{"compound": "trigonal TaMoAs2", "space_group": "P-3m1", "method": "r2SCAN+SOC", "unit cell volume [Å³]": 66.87, "number of atoms in the cell": 4, "volume per atom [Å³]": 16.72}
{"compound": "trigonal Na4Bi2O5", "space_group": "P-3m1", "method": "r²SCAN", "unit cell volume [Å³]": 186.1, "number of atoms in the cell": 11, "volume per atom [Å³]": 16.92}
{"compound": "cubic ScRuNiSn", "space_group": "F-43m", "method": "PET-OMat-S (machine-learned potential)", "unit cell volume [Å³]": 256.7, "number of formula units Z": 4}
{"compound": "TiZnPb2", "space_group": "P4/mmm", "method": "HSE03", "unit cell volume [Å³]": 88.28, "number of atoms in the cell": 4}
{"compound": "cubic AgSbO3 (silver metaantimonate)", "space_group": "Fd-3m", "method": "RPBE", "volume of the unit cell (Z = 16) [Å³]": 1171}
{"compound": "tetragonal Ba2Zn2Pt2F3", "space_group": "P4/nmm", "method": "r²SCAN", "cell volume [Å³]": 345.1, "number of atoms in the cell": 18}
{"compound": "orthorhombic Cu2HgSnSe2S2", "space_group": "Fmm2", "method": "r²SCAN", "volume of the unit cell [Å³]": 735.4, "number of formula units Z": 4}
{"compound": "monoclinic Na2Al2S3Te", "space_group": "C2", "method": "vdW-DF3-opt2", "volume of the unit cell [Å³]": 395.4, "number of formula units Z": 2, "volume per atom [Å³]": 24.71}